{"formula": "NbVCTe2", "sg": "P3m1", "xc": "r²SCAN+rVV10", "absorption of a small sphere in water (400 to 700 nm) [μm²/μm³]": 10, "absorption of a small sphere in water (700 to 1350 nm) [μm²/μm³]": 4.7}
{"formula": "Mg2BiS", "sg": "R-3m", "xc": "DFT (r2SCAN)", "absorption of a small sphere in water (400 to 700 nm) [μm²/μm³]": 26, "absorption of a small sphere in water (700 to 1350 nm) [μm²/μm³]": 8.6}
{"formula": "La2RuPd", "sg": "Amm2", "xc": "DFT (r2SCAN)", "absorption of a small sphere in water (400 to 700 nm) [μm²/μm³]": 15, "absorption of a small sphere in water (700 to 1350 nm) [μm²/μm³]": 4.5}
{"formula": "NiRh4Pt3", "sg": "I4/mmm", "xc": "DFT (r2SCAN)", "absorption of a small sphere in water (400 to 700 nm) [μm²/μm³]": 8.7, "absorption of a small sphere in water (700 to 1350 nm) [μm²/μm³]": 1.9}
{"formula": "Sc2PtSn2", "sg": "C2/m", "xc": "DFT (r2SCAN)", "absorption of a small sphere in water (400 to 700 nm) [μm²/μm³]": 14, "absorption of a small sphere in water (700 to 1350 nm) [μm²/μm³]": 5.3}
{"formula": "Sc2AgGa2", "sg": "P4/mbm", "xc": "DFT (r2SCAN)", "absorption of a small sphere in water (400 to 700 nm) [μm²/μm³]": 19, "absorption of a small sphere in water (700 to 1350 nm) [μm²/μm³]": 7.1}
{"formula": "RhAuGa4", "sg": "Imma", "xc": "DFT (r2SCAN)", "absorption of a small sphere in water (400 to 700 nm) [μm²/μm³]": 20, "absorption of a small sphere in water (700 to 1350 nm) [μm²/μm³]": 2.8}
{"formula": "Sr2FeRhO6", "sg": "Fm-3m", "xc": "r²SCAN+U", "absorption of a small sphere in water (400 to 700 nm) [μm²/μm³]": 9.6, "absorption of a small sphere in water (700 to 1350 nm) [μm²/μm³]": 5.8}
{"formula": "Mg4PdPt3", "sg": "R-3m", "xc": "DFT (r2SCAN)", "absorption of a small sphere in water (400 to 700 nm) [μm²/μm³]": 22, "absorption of a small sphere in water (700 to 1350 nm) [μm²/μm³]": 3.7}
{"formula": "IrPd", "sg": "Pmmn", "xc": "DFT (r2SCAN)", "absorption of a small sphere in water (400 to 700 nm) [μm²/μm³]": 7.6, "absorption of a small sphere in water (700 to 1350 nm) [μm²/μm³]": 1.5}
{"formula": "Sr12Au6In", "sg": "Im-3", "xc": "DFT (r2SCAN)", "absorption of a small sphere in water (400 to 700 nm) [μm²/μm³]": 37, "absorption of a small sphere in water (700 to 1350 nm) [μm²/μm³]": 9.2}
{"formula": "LaMgRu", "sg": "C2/m", "xc": "DFT (r2SCAN)", "absorption of a small sphere in water (400 to 700 nm) [μm²/μm³]": 15, "absorption of a small sphere in water (700 to 1350 nm) [μm²/μm³]": 4.5}